LiBa<sub>4</sub>AuO<sub>6</sub> (space group Cmcm, #63) by r2SCAN meta-GGA => V/N 17.9 Å3/atom
Ra<sub>2</sub>LaPtO<sub>6</sub> (space group Fm-3m, #225) by r2SCAN meta-GGA => CIELAB lightness L* 41, a* 0.00, colour coordinate b* -4, C* (CIELAB color) 4
Sr<sub>6</sub>IrPd (space group C2/m, #12) by r2SCAN+rVV10 => worst-axis resistivity scaling figure of merit ρ<sub>0</sub> × λ 59.3 ×10⁻¹⁶ Ω m²
VTaNb (space group I4mm, #107) by DFT (PBEsol) => minimum optical phonon frequency ω<sub>min</sub> at the Γ point (imaginary modes negative) 156.6 cm-1, 300 K lattice-scattering resistivity in the basal plane 23.96 μΩ·cm, c-axis resistivity due to electron-phonon scattering at room temperature 35.88 μΩ·cm, electron-phonon coupling constant λ 1.242, conduction-electron mean free path at room temperature 2.023 nm